r2SCAN+rVV10 gives TaLaSrO₅ [Cmc2₁, orthorhombic] a cell volume of 437.8 Å³ and a number of formula units Z of 4.
DFT-r2SCAN predicts that Ca3Hg2AsP3 [Cm] has a cell volume of 409.2 Å³ and a number of formula units Z of 2.
MEAM (force field) gives Co₅Fe [Cmmm, orthorhombic] a cell volume of 134.8 Å³ and a number of formula units Z of 2.
r2SCAN+U predicts that LuCu3O4 [Pm-3n] has a cell volume of 173.0 Å³ and a number of atoms in the cell of 16.
DFT-r2SCAN predicts that GeTe [P6₃/mmc, hexagonal] has a cell volume of 108.9 Å³ and a number of formula units Z of 2.
DFT-r2SCAN gives NbTaSr₂N₂O₄ [I4, tetragonal] a cell volume of 266.9 Å³ and a number of atoms in the cell of 20.
r2SCAN+rVV10 gives BeCs₂P₂Se₆ [C2/c, monoclinic] a cell volume of 1272 Å³, a number of formula units Z of 4 and a volume per atom of 28.91 Å³.
PET-OMat-S (machine-learned potential) predicts that Sn2Si3C5 [P3m1] has a cell volume of 128.0 Å³, a number of formula units Z of 1 and a volume per atom of 12.80 Å³.
DFT-r2SCAN gives AlBaLiAs₂ [I4̄m2, tetragonal] a cell volume of 230.3 Å³ and a number of atoms in the cell of 10.
r2SCAN+rVV10 gives Rb3SbF6 [P21/c] a cell volume (Z = 2) of 414.0 Å³.
PET-OMAD-S (machine-learned potential) predicts that C₆Ge₃Si₅ [R3m, rhombohedral] has a cell volume (hexagonal axes) of 526.5 Å³ and a number of formula units Z of 3.
DFT-r2SCAN gives TaScO₄ [Cmc2₁, orthorhombic] a cell volume of 304.8 Å³ and a number of atoms in the cell of 24.